DFT results

Sr2MgO2Cl2 in I4/mmm by HSE06 -> unit-cell volume (Z = 2) 253.5 Å³
La6AgAu3 in Amm2 by PBEsol -> unit-cell volume 539.4 Å³, number of atoms in the cell 20
AgSiBO4 in R3c by HSE06 -> volume of the conventional unit cell (hexagonal axes, 126 atoms) 1589 Å³
In4AlGaP3As3 in Cm by LDA -> conventional cell volume (Z = 2) 592.3 Å³